Computed values

1. TiRhPtSn in I-4m2: DFT (r2SCAN) Ti 3d orbital occupancy per atom 2.8, centroid of the occupied Ti 3d PDOS (EF = 0) -2.63 eV, Rh 4d orbital occupancy per atom 8.4, centroid of the occupied Rh 4d PDOS (EF = 0) -3.12 eV, Pt 5d orbital occupancy per atom 9.0, centroid of the occupied Pt 5d PDOS (EF = 0) -4.41 eV
2. Ca3Ni2Zn7 in R-3m: DFT (r2SCAN) Ni 3d orbital occupancy per atom 9.1, centroid of the occupied Ni 3d PDOS (EF = 0) -1.60 eV, Zn 3d orbital occupancy per atom 10, centroid of the occupied Zn 3d PDOS (EF = 0) -7.44 eV
3. C12H4Cl3O5S5 in P-1: r2SCAN+rVV10 C 2p orbital occupancy per atom 2.5, mean energy of the filled carbon 2p states measured from the valence band edge -6.27 eV, H 1s orbital occupancy per atom 0.6, mean energy of the filled hydrogen 1s states measured from the valence band edge -7.69 eV, O 2p orbital occupancy per atom 4.7, mean energy of the filled oxygen 2p states measured from the valence band edge -4.25 eV
4. Mn2(CO3)3 in P1: r2SCAN+U Mn 3d orbital occupancy per atom 4.9, mean energy of the filled manganese 3d states measured from the valence band edge -3.88 eV, C 2p orbital occupancy per atom 1.4, mean energy of the filled carbon 2p states measured from the valence band edge -6.79 eV, O 2p orbital occupancy per atom 4.8, mean energy of the filled oxygen 2p states measured from the valence band edge -4.14 eV